- Ag1 Co7 (space group Fm-3m, cubic): LDA (VWN) (remark: another spin order may be lower) net magnetic moment 11.37 μB/formula unit
- HfVO4 (space group I-4m2): PBEsol (remark: another spin order may be lower) total magnetic moment 0.99 μB per formula unit
- Rb24 Se37 Th12 (space group P1, triclinic): r2SCAN+rVV10 net magnetic moment 0.00 μB/formula unit
- antiperovskite ZnCo3C: LDA (remark: other calculations of this phase find no net moment) net magnetic moment 0.73 μB per formula unit
- Cd1 Li1 P1 S4 (space group I-4, tetragonal): r2SCAN+rVV10 net magnetic moment 0.00 μB per formula unit
- In9 Na1 Ni2 (space group P6/mmm, hexagonal): r2SCAN+rVV10 M_tot per f.u. 0.00 μ_B
- CaNi2Si3 (space group P4mm): r2SCAN magnetic moment 0.00 μB per formula unit
- Ni2 Si1 Te4 (space group Pm, monoclinic): r2SCAN+rVV10 total spin moment 0.00 μB/formula unit
- Ag1 Cr1 O2 (space group C2/m, monoclinic): LDA net magnetic moment 0.00 μB/formula unit
- Al1 Ga1 Li2 O4 (space group P2/m, monoclinic): PBE magnetic moment per formula unit 0.00 μB
- In1 Ni2 Pd1 (space group P4/mmm, tetragonal): PBEsol (remark: another spin order may be lower) net magnetic moment 0.61 μB/formula unit
- SrMg2Ge2 (space group I4/mmm): r2SCAN total magnetic moment 0.00 μB/formula unit